First-principles data

## Si
diffusion Monte Carlo on cohesion (with LDA's fixed nodes, against r²SCAN) results
change in cohesive energy on going from DFT to diffusion QMC: -0.04 eV per atom

## tetragonal Fe₅Ti₄Zn (P4/mmm)
r2SCAN meta-GGA results
formation energy: -0.14 eV per atom